First-principles data

Crystal; Symmetry; Functional; Result; observed
L10 FePd; -; r2SCAN; "magnetisation 1.49 T; spin polarisation at Fermi level -59 %"; FePd (L1_0, P4/mmm): saturation magnetisation = 1.37 T (298 K)
Ba2PdO2F2; I4/mmm, No. 139; r2SCAN; "magnetisation 0.015 T; spin polarisation at Fermi level -43 %"; -
Ni2CuAl; Fm-3m; r2SCAN; "magnetisation 0.080 T; spin polarisation at Fermi level -12 %"; -
PuO2Cl2; Pnma, No. 62; r²SCAN+U; magnetisation 0.22 T; -
TaMnRhPt; Pmmm; r2SCAN; "magnetisation 0.57 T; spin polarisation at Fermi level -88 %"; -
TlCd2MnBr8; P-1; r²SCAN+U+rVV10; magnetisation 0.13 T; -
Mn2Ti3W(PO4)6; R3; r²SCAN+U; magnetisation 0.10 T; -
Ba2Ga; I4/mmm, No. 139; r²SCAN+rVV10; "magnetisation 0.008 T; spin polarisation at Fermi level 5 %"; -